Calculated properties

Formula  Symmetry  Method  Range-separation parameter μ [Å⁻¹]
HfCu2Se3  C2/m, No. 12  a fit to the RPA's screening (on r2SCAN's bands)  1.29
α-quartz GeO2  P3121  a fit to the RPA's screening (on r2SCAN's bands)  1.36
Mg6Se5S  C2/m, No. 12  a fit to the RPA's screening (on r2SCAN's bands)  1.24
Cd4OF6  P42/nmc, No. 137  a fit to the RPA's screening (on r2SCAN's bands)  1.41
AlGaCu2O4  P2/m, No. 10  a fit to the RPA's screening (on r2SCAN's bands)  1.41
Cs2TeSeS  Cc  a fit to the RPA's screening (on r2SCAN's bands)  1.14
InGa2As3  Cc  a fit to the RPA's screening (on r2SCAN's bands)  1.18
orthorhombic-II hafnium oxide  -  a fit to the RPA's screening (on r2SCAN's bands)  1.58
aluminum orthoborate  Cmcm, No. 63  a fit to the RPA's screening (on r2SCAN's bands)  1.52
In4SeS3  Pm  a fit to the RPA's screening (on r2SCAN's bands)  1.22
cubic perovskite strontium metasilicate  -  a fit to the RPA's screening (on r2SCAN's bands)  1.56
chalcopyrite silver gallium selenide  I-42d, No. 122  a fit to the RPA's screening (on r2SCAN's bands)  1.21
P4Se5  Pna21, No. 33  a fit to the RPA's screening (on r2SCAN's bands)  1.18
Ga2LiNaTe4  I-4, No. 82  a fit to the RPA's screening (on r2SCAN's bands)  1.09